r2SCAN run on NdPdSn in P-62m finished: cell volume = 207.5 Å³, number of formula units Z = 3, volume per atom = 23.06 Å³
MS-PBEl run on CaHgBr2 in R-3m (remark: doubtful: it relaxed to a cell whose proportions differ from the given one's by over 8%) finished: conventional cell volume (hexagonal axes) = 628.5 Å³, number of formula units Z = 3
MACE-MPA-0+D3(BJ) (machine-learned potential) run on ordered HgBe2S1.5Se1.5 in P3m1 finished: unit cell volume = 228.2 Å³, number of atoms in the cell = 12, volume per atom = 19.02 Å³
EAM (force field) run on Al in Fm-3m finished: volume of the unit cell (4 atoms) = 66.44 Å³, volume per atom = 16.61 Å³